First-principles data

BaHf4(PO4)6 (space group R-3) by r²SCAN -> Pugh ratio (K/G) 1.26, longitudinal wave speed c<sub>L</sub> 5.33 km/s, transverse speed of sound 3.31 km/s, average sound speed v<sub>avg</sub> 3.65 km/s, Debye temperature θ<sub>D</sub> 443 K, amorphous limit of the lattice thermal conductivity 1.1 W m-1 K-1
IrNbRhW (space group I-4m2) by r²SCAN -> unscreened free-carrier plasma energy ħω_p 7.42 eV, minimum principal-axis bare plasma energy ħω_p,min 6.59 eV, ħω of the lowest plasmon 9.77 eV, fraction of incident sunlight absorbed by an opaque specimen 36 %, T<sub>lum</sub> (film thickness 10 nm) 11 %, hyperbolic bandwidth 0.00 eV
Ga<sub>3</sub>Ni<sub>2</sub>(10-10) (space group P-3m1), top layer half a plane of Ga, then NiGa by r²SCAN -> E<sub>surf</sub> 1.55 J m-2
Rh<sub>2</sub>TiV (space group P4/mmm) by RPA@r²SCAN -> ΔE<sub>mix</sub> vs. P4/mmm TiRh and P4/mmm VRh 37.84 meV per atom